Mg5ZnIn8 (I-4) | r2SCAN | Im ε$_{inter}$ at ħω = 0.5 eV 172 | Im ε$_{inter}$ at ħω = 0.75 eV 119 | Im ε$_{inter}$ at ħω = 1 eV 84 | Im ε$_{inter}$ at ħω = 1.25 eV 62 | Im ε$_{inter}$ at ħω = 1.5 eV 42 | Im ε$_{inter}$ at ħω = 2 eV 22
monoclinic Tl$_3$La$_2$YS$_6$ (C2/m) | HSE06 | computed electronic band gap 2.38 eV
orthorhombic Cs$_2$SiAs$_2$ (Ibam), (110)-oriented surface, Cs termination above As | r2SCAN+rVV10 (remark: The ionisation energy lies outside the usual range, so it may be wrong) | isotropic surface stress f (tensile positive) 0.2 N/m
tetragonal CsRb$_2$MnBr$_5$ (I4/mcm) | r2SCAN+U+rVV10 | energy above the convex hull 7 meV per atom | ρ 3.94 g/cm^3